First-principles data

Calculations on p-type carriers in Bi2Ge2S5 (P-3m1, No. 164) with HSE06 with spin–orbit coupling yield a maximum PF/τ at 300 K of 20 ×10¹⁰ W/(m K² s) and a maximum PF/τ at 600 K of 41 ×10¹⁰ W/(m K² s). With HSE06 with spin–orbit coupling, we obtain for p-type carriers in ZnSb2F8 (C2/m, No. 12) a maximum PF/τ at 300 K of 24 ×10¹⁰ W/(m K² s), a maximum PF/τ at 600 K of 35 ×10¹⁰ W/(m K² s) and a maximum PF/τ at 900 K of 40 ×10¹⁰ W/(m K² s). Calculations on p-type carriers in LiNbF6 (R-3, No. 148) with HSE06 with spin–orbit coupling (remark: The holes are so heavy that they may hop rather than move in bands, which the calculation assumes) yield a maximum PF/τ at 300 K of 16 ×10¹⁰ W/(m K² s), a maximum PF/τ at 600 K of 16 ×10¹⁰ W/(m K² s) and a maximum PF/τ at 900 K of 15 ×10¹⁰ W/(m K² s). With r²SCAN with spin–orbit coupling, we obtain for mobile electrons in Ba(PF6)2 (P-4m2, No. 115) a maximum PF/τ at 300 K of 3.4 ×10¹⁰ W/(m K² s), a maximum PF/τ at 600 K of 9.3 ×10¹⁰ W/(m K² s) and a maximum PF/τ at 900 K of 16 ×10¹⁰ W/(m K² s). With r²SCAN with spin–orbit coupling, we obtain for p-type carriers in α-PbO2-type MgF2 (remark: The holes are so heavy that they may hop rather than move in bands, which the calculation assumes) a maximum PF/τ at 300 K of 20 ×10¹⁰ W/(m K² s), a maximum PF/τ at 600 K of 26 ×10¹⁰ W/(m K² s) and a maximum PF/τ at 900 K of 28 ×10¹⁰ W/(m K² s). With HSE06 with spin–orbit coupling, we obtain for p-type carriers in NaMgSb (P4/nmm, No. 129) a largest ratio of power factor to scattering time at 300 K with a thermopower of at least 100 μV/K in magnitude of 12 ×10¹⁰ W/(m K² s). Calculations on p-type carriers in Mg2SeS (R-3m, No. 166) with HSE06 with spin–orbit coupling yield a largest ratio of power factor to scattering time at 600 K with a thermopower of at least 100 μV/K in magnitude of 17 ×10¹⁰ W/(m K² s). Calculations on electrons in Cs2PoBr6 (Fm-3m) with HSE06 with spin–orbit coupling yield a maximum PF/τ at 300 K of 12 ×10¹⁰ W/(m K² s), a maximum PF/τ at 600 K of 17 ×10¹⁰ W/(m K² s) and a maximum PF/τ at 900 K of 17 ×10¹⁰ W/(m K² s). Calculations on p-type carriers in RbBO2 (R-3c, No. 167) with r²SCAN with spin–orbit coupling (remark: The holes are so heavy that they may hop rather than move in bands, which the calculation assumes) yield a maximum PF/τ at 300 K of 5.1 ×10¹⁰ W/(m K² s), a maximum PF/τ at 600 K of 5.0 ×10¹⁰ W/(m K² s) and a maximum PF/τ at 900 K of 4.0 ×10¹⁰ W/(m K² s). With r²SCAN with spin–orbit coupling, we obtain for electrons in AgAuTe (C2/m) (remark: The undoped crystal's own electrons and holes change the coefficient by 10 μV/K or more up to 10²⁰ per cm³ at 300 K, up to 10²⁰ at 600 K and up to 10²¹ at 900 K, and the second set's often at heavier doping and lower temperature too. Those values, of which some even have their sign reversed, hang on the overlap, and on giving electrons and holes the same relaxation time. r2SCAN can close a real gap. HSE06 gives these bands no gap) a maximum PF/τ at 300 K of 0.45 ×10¹⁰ W/(m K² s), a maximum PF/τ at 600 K of 1.4 ×10¹⁰ W/(m K² s) and a maximum PF/τ at 900 K of 2.2 ×10¹⁰ W/(m K² s). Calculations on p-type carriers in SrTiSiO5 (C2/c, No. 15) with HSE06 with spin–orbit coupling yield a maximum PF/τ at 300 K of 18 ×10¹⁰ W/(m K² s), a maximum PF/τ at 600 K of 31 ×10¹⁰ W/(m K² s) and a maximum PF/τ at 900 K of 34 ×10¹⁰ W/(m K² s). With r²SCAN with spin–orbit coupling, we obtain for p-type carriers in Sr3Mg2Cu2Sb4 (P-3m1, No. 164) (remark: The undoped crystal's own electrons and holes change the coefficient by 10 μV/K or more up to 10¹⁸ per cm³ at 600 K and up to 10¹⁹ at 900 K, and the second set's often at heavier doping and lower temperature too. Those values hang on the gap, and on giving electrons and holes the same relaxation time. r2SCAN usually makes a gap too narrow. HSE06 gives these bands a gap of 0.60 eV) a maximum PF/τ at 300 K of 2.5 ×10¹⁰ W/(m K² s), a maximum PF/τ at 600 K of 6.8 ×10¹⁰ W/(m K² s) and a maximum PF/τ at 900 K of 13 ×10¹⁰ W/(m K² s). Calculations on mobile electrons in KOH (P21/c, No. 14) with r²SCAN with spin–orbit coupling yield a maximum PF/τ at 300 K of 2.8 ×10¹⁰ W/(m K² s), a maximum PF/τ at 600 K of 7.9 ×10¹⁰ W/(m K² s) and a maximum PF/τ at 900 K of 14 ×10¹⁰ W/(m K² s). With r²SCAN with spin–orbit coupling, we obtain for mobile electrons in Ba5Bi2OTe (P4/mmm, No. 123) (remark: The undoped crystal's own electrons and holes change the coefficient by 10 μV/K or more up to 10¹⁹ per cm³ at 600 K and up to 10¹⁹ at 900 K, and the second set's often at heavier doping and lower temperature too. Those values, of which some even have their sign reversed, hang on the gap, and on giving electrons and holes the same relaxation time. r2SCAN usually makes a gap too narrow) a maximum PF/τ at 300 K of 7.0 ×10¹⁰ W/(m K² s), a maximum PF/τ at 600 K of 21 ×10¹⁰ W/(m K² s) and a maximum PF/τ at 900 K of 36 ×10¹⁰ W/(m K² s). With HSE06 with spin–orbit coupling, we obtain for electrons in CdGa4Sb4S (R3m) a largest ratio of power factor to scattering time at 300 K with a thermopower of at least 100 μV/K in magnitude of 0.96 ×10¹⁰ W/(m K² s). With r²SCAN with spin–orbit coupling, we obtain for p-type carriers in orthorhombic CsH2AsO4 (remark: The holes are so heavy that they may hop rather than move in bands, which the calculation assumes) a maximum PF/τ at 300 K of 6.2 ×10¹⁰ W/(m K² s), a maximum PF/τ at 600 K of 7.0 ×10¹⁰ W/(m K² s) and a maximum PF/τ at 900 K of 6.5 ×10¹⁰ W/(m K² s).